Computed values

* MgV2O4 [I41/a], at 600 K: r2SCAN+U force from third-order IFCs as % of that from second-order IFCs at classical thermal displacements 23, four-phonon share of heat-carrying phonon scattering in per cent 7, percentage contribution of tunneling to thermal conductivity 4
* triclinic Tl2PbCuF6 [P-1, No. 2]: HSE theoretical minimum direct band gap 4.13 eV, theoretical band gap including spin-orbit coupling 4.08 eV